AgSnSe (#14) | r²SCAN+rVV10 | ε′(633 nm): 11 | imaginary part of the relative permittivity at 633 nm: 13
CaAgO$_2$ (#67) | r²SCAN | imaginary part of the relative permittivity at 633 nm: 6.7